## double perovskite ZrMgLa2O6, (11-2) surface
r²SCAN results
E_surf: 1.26 J/m²

## V8N in #136, (100) surface, terminated by V over V and 2 V
r²SCAN results
E_surf: 2.93 J/m²

## K3In4Bi4 in C2/m, (11-3) surface
r²SCAN+rVV10 results
E_surf: 0.40 J/m²

## Ti3O in #191, (10-10) surface
r²SCAN results
E_surf: 1.94 J/m²

## Sc2MgSe in #166, (11-20) surface, 9.0 Å thick film
r²SCAN+D3(BJ)-ATM results
E_surf: 1.13 J/m²

## Ru2GeSi in #225, (110) surface, 4.2 Å thick film
HSEsol results
remark: doubtful: it includes the strain energy of another functional's geometry
E_surf: 2.07 J/m²

## Ni4YAs2 in #136, (001) surface, 3.7 Å thick film
r²SCAN results
E_surf: 1.50 J/m²

## VCo3 in R-3m, (0001) surface, 8.0 Å film
PET-OMat-S (machine-learned potential) results
E_surf: 2.47 J/m²